Computed values

Formula; Symmetry; System; Theory; Remark; Result
Ti₂CuAl₃; R3̄m; -; r2SCAN; -; "L* value 78; CIELAB a* (+ red, − green) -1; b* value 5; CIELAB chroma 5"
Ba₃Ca₂Si₂N₆; C2/c; Si-site Al (AlSi); r2SCAN with HSE06 band edges; -; "E(-1/0) - E_VBM 0.63 eV; E_CBM - E(-1/0) 2.00 eV"
C30H24CdN4O8; P-1; -; r2SCAN+rVV10; -; "m_e* (DOS) 6.6 m_e; conduction band effective density of states N_c at 300 K 4.2e+20 cm⁻³; splitting between the lowest and second-lowest conduction bands 0.56 eV; valence band DOS mass 13 m_e; effective density of states for holes at T = 300 K 1.1e+21 cm⁻³; valence-band separation E_v1 − E_v2 0.02 eV"
Ag₉Al₂Sn; P4/mmm; -; r2SCAN; -; "second-order elastic constant C11 117 GPa; second-order elastic constant C12 94.6 GPa; second-order elastic constant C13 88.9 GPa; second-order elastic constant C33 115 GPa; second-order elastic constant C44 40.5 GPa; second-order elastic constant C66 48.6 GPa"
Tb₂Rh₃Si₅; C2/c; -; r2SCAN; -; "L* value 72; CIELAB a* (+ red, − green) 0.00; b* value 3; CIELAB chroma 3"
CdAl4O7; C2/c; -; r2SCAN; -; non-SOC r2SCAN band gap 3.80 eV
Sr₂Ca₂Bi₂S; I4/mmm; -4.5% [001] uniaxial strain; AM05; -; computed lowest direct band-gap energy E_dir 0.465 eV
ZnBeGe2N4; I-4; Ge vacancy, site 2d at 0 0.5 0.75; r2SCAN with HSE06 band edges; further charges may be stable; "E(0/+1) - E_VBM 1.78 eV; E_CBM - E(0/+1) 2.05 eV; E(-1/0) - E_VBM 2.00 eV; E_CBM - E(-1/0) 1.83 eV; E(-2/-1) - E_VBM 2.45 eV; E_CBM - E(-2/-1) 1.38 eV"
BaSrMgAsP; Cmc2₁; free holes; r2SCAN + spin-orbit coupling; -; "S at carrier concentration 1e+18 cm⁻³ and T = 600 K 601 uV/K; S at carrier concentration 1e+19 cm⁻³ and T = 600 K 405 uV/K; S at carrier concentration 1e+20 cm⁻³ and T = 600 K 228 uV/K; S at carrier concentration 1e+21 cm⁻³ and T = 600 K 93 uV/K"
K₂V₂O₅; C2/m; -; HSE06; -; computed smallest direct gap 3.38 eV
K₂TlSbCl₆; R3; -; r2SCAN+rVV10; -; "number of electrons in occupied 3p states per K atom 6.0; occupied K 3p band center relative to the valence band maximum -12.78 eV; number of electrons in occupied 6s states per Tl atom 1.9; occupied Tl 6s band center relative to the valence band maximum -3.74 eV; number of electrons in occupied 6p states per Tl atom 0.8; number of electrons in occupied 5s states per Sb atom 1.9"
ordered In₀.₅Ga₀.₅P₀.₅As₀.₅; Pm; -; LDA; -; cell volume per atom 23.5 Å³/atom